Computed values

crystal & symmetry & method & mean polar phonon frequency [cm⁻¹] \\
\hline
Ag2NiMnO4 & #10 & derived from displacements and Berry phases for the dielectric response (r²SCAN+U) & 272 \\
monoclinic V2O3 & - & derived from displacements and Berry phases for the dielectric response (r²SCAN+U) & 415 \\